Computed values

Crystal	Symmetry	Theory	Cell volume [Å³]	Number of atoms in the cell
cubic Cr7 La1 O12	Im$\bar{3}$, cubic	MACE-MPA-0 (machine-learned potential)	423.6	40